Mg2ZnO3 [No. 164]; r2SCAN+rVV10; volume per atom 9.4 Å³/atom